Computed values

Compound, Method, Result
orthorhombic Ge₂ON₂ (010) with a hexagonal WB₂ (0001) overlayer, r²SCAN+rVV10, shortest interatomic distance across the interface 2.06 Å; interface dipole Δ -0.241 eV
P63/mmc C(0001) on Cmc21 Y3GaO6(110), r²SCAN+rVV10, shortest interatomic distance across the interface 2.85 Å; interface dipole Δ -0.37 eV
thortveitite-type In₂Si₂O₇ (110) with a bcc V (110) overlayer, r²SCAN+rVV10, shortest interatomic distance across the interface 2.00 Å; interface dipole Δ 0.885 eV
P-43m Cu3TaTe4(110) on Imma NiFe2O4(100) [spinel (110)], r²SCAN+rVV10, shortest interatomic distance across the interface 1.93 Å